LiCu3Ge (P21/m)
functional: DFT-r2SCAN
total magnetic moment: 0.00 μB per formula unit

NaSnAs (P63mc)
functional: r²SCAN+rVV10
total spin moment: 0.00 μB per formula unit

HgZn7Sn8As16 (I-4)
functional: HSEsol
magnetic moment: 0.00 μB per formula unit

Li6ZrWO8 (P2)
functional: DFT-r2SCAN
net moment per formula unit: 0.00 μB